{"formula": "WC-type VN", "sg": "P-6m2", "xc": "RPBE+SOC", "cell volume V (Z = 1) [Å³]": 17.56}
{"formula": "Fe3Cu5", "sg": "P2/m", "xc": "PBEsol", "remark": "doubtful: the cells may be in different spin or electronic states, so their differences needn't come from the stated change", "cell volume V (8 atoms) [Å³]": 90.98}
{"formula": "tetradymite-type Sb2SeTe2", "xc": "PBE+D3(BJ)", "volume of the conventional unit cell (hexagonal axes, 15 atoms) [Å³]": 445.2}
{"formula": "Y2PdGe3", "sg": "Fmmm", "xc": "r2SCAN", "cell volume (Z = 8) [Å³]": 990.7, "volume per atom [Å³]": 20.64}
{"formula": "SnSi5", "sg": "P3m1", "xc": "PET-MAD-S 1.6 (machine-learned potential)", "unit-cell volume (6 atoms) [Å³]": 134.2}
{"formula": "orthorhombic germanium telluride", "xc": "r²SCAN+rVV10", "unit cell volume [Å³]": 213.7, "number of atoms in the cell": 8}
{"formula": "AgPH2S", "sg": "P21/c", "xc": "r2SCAN", "cell volume V [Å³]": 312.8, "number of atoms in the cell": 20}
{"formula": "YMo2Ge2C", "sg": "P4/mmm", "xc": "r2SCAN", "volume of the unit cell [Å³]": 97.44, "number of atoms in the cell": 6, "volume per atom [Å³]": 16.24}
{"formula": "BaScF", "sg": "I4/mmm", "xc": "r2SCAN", "unit-cell volume [Å³]": 368.5, "number of atoms in the cell": 12, "volume per atom [Å³]": 30.71}
{"formula": "Ni2ZrS4", "sg": "P2/m", "xc": "r²SCAN+rVV10", "volume of the unit cell (Z = 11) [Å³]": 1327}
{"formula": "Fe3CoNi8", "sg": "Pmmm", "xc": "EAM (force field)", "unit cell volume [Å³]": 133.4, "number of formula units Z": 1, "volume per atom [Å³]": 11.12}
{"formula": "W5MnIr6", "sg": "Pmm2", "xc": "r2SCAN", "cell volume V (12 atoms) [Å³]": 176.8}
{"formula": "CrMn2Ni", "sg": "P4/mmm", "xc": "r2SCAN", "cell volume (4 atoms) [Å³]": 52.32}
{"formula": "Re2Co3Zn", "sg": "P-3m1", "xc": "PBEsol", "remark": "doubtful: this method may have relaxed the cell to another structure than the given one", "volume of the conventional unit cell (12 atoms) [Å³]": 144.5, "volume per atom [Å³]": 12.04}
{"formula": "Y2NP", "sg": "R-3m", "xc": "PBEsol", "volume of the unit cell (hexagonal axes, Z = 3) [Å³]": 213.9}
{"formula": "BaSr2(O2)3", "sg": "C2/m", "xc": "r2SCAN", "unit cell volume (18 atoms) [Å³]": 266.4}
{"formula": "Be2Zn3S4Se", "sg": "I-4m2", "xc": "PBEsol", "unit cell volume [Å³]": 353.6, "number of atoms in the cell": 20, "volume per atom [Å³]": 17.68}
{"formula": "HfNiSi4", "sg": "R-3m", "xc": "MACE-MPA-0 (machine-learned potential)", "unit-cell volume (hexagonal axes) [Å³]": 279.5, "number of atoms in the cell": 18}
{"formula": "Hf3NbS8", "sg": "P-4m2", "xc": "SevenNet-l3i5 (machine-learned potential)", "conventional cell volume [Å³]": 245.0, "number of atoms in the cell": 12}
{"formula": "GdScPt2", "sg": "Pnma", "xc": "r2SCAN", "cell volume [Å³]": 331.5, "number of formula units Z": 4}
{"formula": "AuGeSiP3", "sg": "Cm", "xc": "HSE06", "unit cell volume (12 atoms) [Å³]": 237.5}
{"formula": "LaTiTaO6", "sg": "P312", "xc": "r2SCAN", "unit cell volume [Å³]": 121.8, "number of formula units Z": 1, "volume per atom [Å³]": 13.53}
{"formula": "Nb3Br8", "sg": "R-3m", "xc": "AM05", "remark": "it relaxed far from the starting structure", "unit cell volume (hexagonal axes) [Å³]": 2103, "number of formula units Z": 6}
{"formula": "MgGa2S4 (magnesium thiogallate)", "sg": "C2/c", "xc": "LDA", "cell volume V (84 atoms) [Å³]": 1672, "volume per atom [Å³]": 19.91}
{"formula": "CsGeI2Br", "sg": "Cm", "xc": "r²SCAN+rVV10", "unit-cell volume (10 atoms) [Å³]": 396.4}
{"formula": "TiTaC2", "sg": "P-3m1", "xc": "HSE06", "unit cell volume (12 atoms) [Å³]": 126.3}
{"formula": "Co2AsO6", "sg": "C2/m", "xc": "r2SCAN", "unit cell volume (Z = 2) [Å³]": 191.3}
{"formula": "PdNiCu4", "sg": "P4/mmm", "xc": "HSE06", "unit cell volume (Z = 1) [Å³]": 73.29}
{"formula": "CrBiO3", "sg": "Pm-3m", "xc": "PBEsol", "volume of the unit cell [Å³]": 56.03, "number of formula units Z": 1}
{"formula": "Sc2TiPd3", "sg": "P2/m", "xc": "PET-OMat-S (machine-learned potential)", "unit cell volume [Å³]": 105.6, "number of atoms in the cell": 6, "volume per atom [Å³]": 17.61}
{"formula": "SrAl3", "sg": "R-3m", "xc": "r2SCAN", "unit cell volume (hexagonal axes, Z = 9) [Å³]": 789.1}
{"formula": "cubic barium fluoride", "xc": "PET-OMat-S (machine-learned potential)", "volume of the conventional unit cell (12 atoms) [Å³]": 247.9, "volume per atom [Å³]": 20.66}